{"compound": "(100) CaRuSn surface", "space_group": "P4/nmm, no. 129", "system": "film thickness 6.8 Å", "method": "TASK", "electron work function [eV]": 3.17}
{"compound": "La6CrSn2S14", "space_group": "P1, no. 1", "method": "r2SCAN shifted to the HSE06 gap", "RI (long-wavelength limit)": 2.46, "high-frequency dielectric constant": 6.04, "refractive index at 589 nm": 2.63, "birefringence in the long-wavelength limit": 0.037, "birefringence at 589 nm": 0.107, "direct optical absorption onset E_onset at 1 μm⁻¹ [eV]": 2.27}
{"compound": "RaCr(PO4)2", "space_group": "C2/m, no. 12", "method": "r2SCAN+U", "effective mass of electrons [m0]": 1.30}
{"compound": "Tb3CuSnS7", "space_group": "P6_3, no. 173", "method": "r2SCAN", "principal component of the electric field gradient at the copper site [×10²¹ V/m²]": 9.54, "ηQ(Cu)": 0.00, "unsigned quadrupole coupling constant (QCC) of Cu [MHz]": 50.8, "highest NQR transition frequency for Cu [MHz]": 25.4, "principal component of the electric field gradient at the tin site [×10²¹ V/m²]": -3.14, "ηQ(Sn)": 0.00}
{"compound": "Na2AgBr3", "space_group": "Immm", "method": "HSE06", "calculated band-gap energy [eV]": 3.53}
{"compound": "SrSnSi3O9", "space_group": "P-6c2, no. 188", "system": "conduction-band electrons", "method": "r2SCAN+SOC", "thermoelectric power at room temperature and a carrier density of 1e+18 cm⁻³ [μV K⁻¹]": -407, "thermoelectric power at room temperature and a carrier density of 1e+19 cm⁻³ [μV K⁻¹]": -215, "thermoelectric power at room temperature and a carrier density of 1e+20 cm⁻³ [μV K⁻¹]": -67}
{"compound": "Zr6PdAu5", "space_group": "C2/m, no. 12", "method": "r2SCAN", "principal component of the electric field gradient at the palladium site [×10²¹ V/m²]": 3.26, "ηQ(Pd)": 0.68, "unsigned quadrupole coupling constant (QCC) of Pd [MHz]": 52.0, "highest NQR transition frequency for Pd [MHz]": 14.5}
{"compound": "WCl4", "space_group": "C2/m, no. 12", "system": "neutral point defect Cl_i, 40-atom simulation cell, Cl-rich chemical potentials", "method": "PBEsol", "remark": "doubtful: it includes the strain energy of another functional's geometry", "formation enthalpy [eV]": 0.84}
{"compound": "LiVRuSi", "space_group": "F-43m", "method": "r2SCAN", "stiffness matrix element C44 [GPa]": 139.1, "νH": 0.276, "longitudinal wave velocity of the polycrystalline aggregate [km/s]": 7.193, "polycrystalline transverse sound velocity [km/s]": 3.998, "θD^el [K]": 572.0}
{"compound": "Nb3Mo4", "space_group": "R-3m", "system": "(01-15) surface", "method": "r2SCAN", "electron work function [eV]": 3.81}
{"compound": "CaMg2Zr3N6", "space_group": "R3m, no. 160", "method": "an optimally tuned hybrid (PBE-based)", "tuned fraction of short-range exact exchange [%]": 16.1, "Wannier spread Ω of the orbital used for tuning [Å²]": 2.08}
{"compound": "tetragonal Ta4N5 (001) on top of cubic PbSe (100)", "method": "r2SCAN+rVV10", "remark": "this method failed a lab check: work of separation", "ideal work of separation [J m-2]": 1.07}
{"compound": "InGa2AlS6", "space_group": "C2/c", "method": "r2SCAN", "n-type DOS effective mass [m0]": 0.24, "effective density of states at the conduction band edge at room temperature [per cm³]": 3e+18, "energy difference between the first and second conduction bands [eV]": 0.59, "hole mass [m0]": 1.3, "m*_DOS,h [m0]": 4.6, "Nv at room temperature [per cm³]": 2.4e+20}
{"compound": "Nb2MoO7", "space_group": "C2/m, no. 12", "method": "r2SCAN+rVV10", "remark": "the magnetic order is undecided", "site magnetic moment (max.) [Bohr magnetons]": 0.76, "magnetic polarization J [T]": 0.05, "unsigned degree of spin polarisation at EF [%]": 23, "ferromagnetic stabilization energy relative to the lowest competing magnetic order [meV per magnetic atom]": -3}
{"compound": "HfMo3CN3", "space_group": "Amm2, no. 38", "method": "PBEsol+DMFT", "largest lasting magnetic moment of any d shell in the paramagnetic regime [Bohr magnetons]": 0.124, "largest instantaneous d-shell moment m_inst [Bohr magnetons]": 1.691, "m*/m_band": 1.123}
{"compound": "delafossite TlYbSe2", "method": "r2SCAN+rVV10", "shear modulus [GPa]": 24.4, "modulus of elasticity in tension [GPa]": 61.9, "ν": 0.27, "mass per unit volume [g/cm^3]": 8.05, "B [GPa]": 44.3, "universal anisotropic index": 0.82}
{"compound": "LiSr2Al(CN2)4", "space_group": "C2/c, no. 15", "method": "r2SCAN", "dimensionless Fröhlich coupling strength for electrons": 4.61, "electron polaron binding energy [meV]": 183, "polaron-renormalized electron effective mass [m0]": 3.4, "hole Fröhlich parameter αh": 7.50, "average LO phonon energy [meV]": 36}
{"compound": "La2Rh4Sn3Sb", "space_group": "P-4m2, no. 115", "method": "r2SCAN", "L* (CIELAB colour)": 74, "colour parameter a*": -3, "CIELAB b*": 5, "CIELAB chroma C*": 6}
{"compound": "Ca6GaSi2", "space_group": "Immm", "method": "r2SCAN", "E_form [eV atom⁻¹]": -0.42}
{"compound": "TlCrTe2", "space_group": "P-3m1, no. 164", "method": "r2SCAN+rVV10", "Tl 6s electron count per atom (filled states)": 1.9, "Tl 6s-band center vs. EF (occupied states) [eV]": -5.62, "Tl 6p electron count per atom (filled states)": 1.1, "Cr 3d electron count per atom (filled states)": 4.8, "Cr 3d-band center vs. EF (occupied states) [eV]": -2.48, "Te 5s electron count per atom (filled states)": 1.8}
{"compound": "P6/mmm YSi2(10-11) on Pm-3n Nb3Au(100)", "method": "r2SCAN+rVV10", "ideal work of separation [J m-2]": 3.24, "shortest film–substrate distance [Å]": 2.43, "contact potential difference V_CPD [eV]": -0.422}
{"compound": "Sc5InSi2", "space_group": "I4/mcm, no. 140", "method": "r2SCAN", "elastic tensor component C11 [GPa]": 162, "elastic tensor component C12 [GPa]": 28.6, "elastic tensor component C13 [GPa]": 54.0, "elastic tensor component C33 [GPa]": 116, "elastic tensor component C44 [GPa]": 62.4, "elastic tensor component C66 [GPa]": 51.1}
{"compound": "Sr2Pt4Zn3Sb", "space_group": "P-4m2, no. 115", "method": "r2SCAN", "plasma energy [eV]": 4.16, "rms Fermi velocity ⟨v_F²⟩^(1/2) [×10⁵ m/s]": 6.52, "product of electrical resistivity ρ and carrier mean free path λ [×10⁻¹⁶ Ω m²]": 19.5, "lowest plasma frequency ωp [eV]": 2.81, "maximum Drude plasma frequency [eV]": 4.69, "resistivity scaling figure of merit ρλ for the best axis [×10⁻¹⁶ Ω m²]": 15.7}
{"compound": "LaIrB", "space_group": "P2_1/c, no. 14", "method": "r2SCAN", "cell volume per atom [Å³/atom]": 19.2}
{"compound": "BiSe2", "space_group": "C2/m, no. 12", "system": "point defect I_Se, Wyckoff position 4i (0.35, 0, 0.39), at the chemical potential limit that most favours the defect", "method": "r2SCAN+rVV10 with HSE06 band edges", "formation energy (charge +1, Fermi level at VBM) [eV]": 0.64, "formation energy (charge 0, Fermi level at VBM) [eV]": 1.67}
{"compound": "NiSe2", "space_group": "C2/m, no. 12", "method": "r2SCAN", "average nearest-neighbor distance at the 6-coordinate Ni site [Å]": 2.423}
{"compound": "ZrTa4S8", "space_group": "P63/mmc", "method": "r2SCAN", "Fermi-level density of states [per eV per atom]": 0.084}
{"compound": "In2Al5As4Bi3", "space_group": "R3m, no. 160", "method": "PET-MAD-S 1.6 (machine-learned potential)", "stiffness matrix element C44 [GPa]": 24.45, "νH": 0.283, "longitudinal wave velocity of the polycrystalline aggregate [km/s]": 4.044, "polycrystalline transverse sound velocity [km/s]": 2.225, "θD^el [K]": 242.5}
{"compound": "Al7RhO12", "space_group": "P-1, no. 2", "method": "HSE06", "cell volume per atom [Å³/atom]": 9.6}
{"compound": "Ag3P2O7", "space_group": "Imma, no. 74", "method": "r2SCAN", "principal component of the electric field gradient at the phosphorus site [×10²¹ V/m²]": 5.39, "ηQ(P)": 0.32}
{"compound": "K3RbBeAs2", "space_group": "R3m, no. 160", "method": "r2SCAN0", "calculated band-gap energy [eV]": 2.38}
{"compound": "AgAsS3", "space_group": "Pnma, no. 62", "method": "HSE06", "calculated lowest direct bandgap [eV]": 2.11, "calculated band-gap energy (incl. SOC) [eV]": 2.06}